First-principles data

| Crystal | Space group | Method | Result |
|---|---|---|---|
| HfZr2S5Se | P3m1 | PBE+D3(BJ) | cell volume 198.8 Å³; number of formula units Z 1; volume per atom 22.09 Å³ |
| KIrTe2 | P-3m1 | DFT-r2SCAN | cell volume (Z = 1) 112.9 Å³; volume per atom 28.23 Å³ |